Crystal; Symmetry; Method; Result
GaAl2P3; Imm2, orthorhombic; PBE; "volume of the conventional unit cell (Z = 2) 251.2 Å³; volume per atom 20.94 Å³"
ZnWO4; I41/a, tetragonal; PET-OMat-S (machine-learned potential); "volume of the conventional unit cell 279.8 Å³; number of formula units Z 4"